SnSTe (F-43m) was studied in PET-OMat-S (machine-learned potential), where its cell volume V equals 1416 Å³ and its number of atoms in the cell equals 48.
SrAuO₂ (C2/m) was studied in DFT-r2SCAN, where its cell volume equals 253.1 Å³ and its number of formula units Z equals 4.
Ti₃Sn (Pm3̄m) was studied in PET-OMat-S (machine-learned potential), where its cell volume V (4 atoms) equals 71.95 Å³ and its volume per atom equals 17.99 Å³.
Sr2YBiO6 (Pn-3) was studied in r2SCANh, where its unit cell volume equals 595.2 Å³ and its number of atoms in the cell equals 40.
CuSi₂O₅ (Cmc2₁) was studied in r2SCAN+D4, where its unit-cell volume equals 419.2 Å³ and its number of atoms in the cell equals 32.
Within DFT-r2SCAN, HfVTi₂Si₈ (Cm) is found to have a cell volume V (24 atoms) of 344.5 Å³.
Within DFT-r2SCAN, BaPbF₄ (P4/mmm) is found to have a volume of the unit cell of 111.1 Å³ and a number of atoms in the cell of 6.
Within DFT (LDA), Zr₅Al₂Ge₃ (R3̄m) is found to have a volume of the conventional unit cell (hexagonal axes, 30 atoms) of 607.0 Å³.